Calculated properties

BaAg2PdF6 (C2/m), interstitial F, in the growth that favours it most by r2SCAN with HSE06 band edges (remark: further charges may be stable) → formation energy with Fermi level at valence band top (charge 0) 0.19 eV, formation energy with Fermi level at valence band top (charge -1) 1.52 eV
YSbS₃ (P2₁/m), Y on the Sb site (YSb), in the growth that favours it most by r2SCAN+rVV10 with HSE06 band edges → formation energy with Fermi level at valence band top (charge 0) 0.10 eV
calcium metagermanate wollastonite (P1̄), Ge interstitial (Geᵢ), in the growth that favours it most by r2SCAN with HSE06 band edges (remark: further charges may be stable) → formation energy with Fermi level at valence band top (charge +4) -7.45 eV, formation energy with Fermi level at valence band top (charge +3) -5.80 eV, formation energy with Fermi level at valence band top (charge +2) -4.57 eV, formation energy with Fermi level at valence band top (charge 0) 3.11 eV
GaBaF₅ (P2₁2₁2₁), F vacancy defect (VF), site 4a at 0.12 0.65 0.17, in the growth that favours it most by r2SCAN with HSE06 band edges (remark: further charges may be stable) → formation energy with Fermi level at valence band top (charge +1) -4.73 eV, formation energy with Fermi level at valence band top (charge 0) 1.87 eV, formation energy with Fermi level at valence band top (charge -1) 8.31 eV
strontium nitrate (Pa3̄), Li in an interstitial position (Liᵢ), in equilibrium with the phases into which the crystal would decompose by r2SCAN with HSE06 band edges (remark: further charges may be stable) → formation energy with Fermi level at valence band top (charge +1) -2.30 eV, formation energy with Fermi level at valence band top (charge 0) 1.96 eV
GaCuTeS (Cc), Cu vacancy defect (VCu), in the growth that favours it most by r2SCAN with HSE06 band edges → formation energy with Fermi level at valence band top (charge 0) 0.58 eV, formation energy with Fermi level at valence band top (charge -1) 0.61 eV
SnCdAg₂S₄ (I4̄2m), Al dopant on a Sn site (AlSn), in the growth that favours it most by r2SCAN+rVV10 with HSE06 band edges → formation energy with Fermi level at valence band top (charge +1) 1.68 eV, formation energy with Fermi level at valence band top (charge 0) 0.99 eV, formation energy with Fermi level at valence band top (charge -1) 1.08 eV
SrAl2S4 (Fddd), S vacancy, site 32h at 0.0 0.25 0.67, in the growth that favours it most by r2SCAN with HSE06 band edges (remark: further charges may be stable) → formation energy with Fermi level at valence band top (charge +2) -2.60 eV, formation energy with Fermi level at valence band top (charge +1) -0.20 eV, formation energy with Fermi level at valence band top (charge 0) 1.77 eV, formation energy with Fermi level at valence band top (charge -1) 5.97 eV, formation energy with Fermi level at valence band top (charge -2) 10.50 eV, formation energy with Fermi level at valence band top (charge -3) 16.04 eV